- Al2SeS in P-6m2: PET-OMAD-S+D3(BJ) (machine-learned potential) unit cell volume 174.7 Å³, number of atoms in the cell 8
- YLaPdCu in F-43m: r2SCAN meta-GGA unit cell volume 367.0 Å³, number of atoms in the cell 16
- AuAg7InBi in Pm: LAK unit cell volume 222.0 Å³, number of atoms in the cell 10
- YScCu2 in Fm-3m: vdW-DF3-opt2 unit cell volume (Z = 4) 295.7 Å³
- Ca2SnON2 in P-3m1: r²SCAN+rVV10 unit cell volume (Z = 1) 78.96 Å³
- Pd2Ir2GeSi in P-6m2: MACE-MPA-0 (machine-learned potential) unit cell volume 85.46 Å³, number of formula units Z 1
- tetragonal SrSnO3: HSE06 hybrid DFT unit cell volume 263.6 Å³, number of atoms in the cell 20
- Ca2LaAg2Ge2 in R-3m: r2SCAN meta-GGA unit cell volume (hexagonal axes) 513.6 Å³, number of atoms in the cell 21, volume per atom 24.46 Å³
- TiPt4Te6Se4 in P3m1: vdW-DF-cx unit cell volume 354.6 Å³, number of atoms in the cell 15, volume per atom 23.64 Å³
- FeS in Pnma: r2SCAN meta-GGA unit cell volume 153.9 Å³, number of atoms in the cell 8
- Pt5In in Cmmm: DFT (PBEsol) unit cell volume (12 atoms) 187.5 Å³
- Y2SbTe in R-3m: r²SCAN+rVV10 unit cell volume (hexagonal axes, 12 atoms) 351.7 Å³, volume per atom 29.31 Å³